DFT results

Within DFT-PBEsol, L12 Ni3Ge is found to have a unit cell volume of 43.80 Å³ and a number of formula units Z of 1.
Within SevenNet-l3i5 (machine-learned potential), Sc3Se in No. 63 is found to have a unit cell volume (Z = 4) of 348.6 Å³.
Within DFT-r2SCAN, Ca7PdSn16O32 in No. 8 is found to have a unit cell volume of 1707 Å³ and a number of atoms in the cell of 112.
Within r2SCAN+SOC, Ti2VC2Si in No. 156 is found to have a cell volume V (Z = 2) of 137.4 Å³.